First-principles data

CaRh2GaSi (space group I4mm) | HISS+SOC | unit cell volume (10 atoms) 172.5 Å³
BaCaLa2 (space group #99) | r²SCAN | volume of the unit cell 179.6 Å³ | number of formula units Z 1 | volume per atom 44.90 Å³
Ti3Ir2NiIn2Si (space group #38) | PBEsol | cell volume V (Z = 2) 276.0 Å³
Ga2B4N5As (space group P3m1) | PBE+D3(BJ) | cell volume (12 atoms) 129.5 Å³
ZnGa2SiO6 (space group #187) | rev-vdW-DF2 | cell volume V 106.7 Å³ | number of formula units Z 1
Na4HgP2 (space group R-3m) | PBEsol+D3(BJ) | cell volume V (hexagonal axes, Z = 3) 507.1 Å³
AlBN2 (space group #160) | TM | unit cell volume (hexagonal axes, Z = 3) 98.16 Å³ | volume per atom 8.180 Å³
eta-AuSn4 (space group #68) | vdW-DF-cx | volume of the conventional unit cell (20 atoms) 502.0 Å³ | volume per atom 25.10 Å³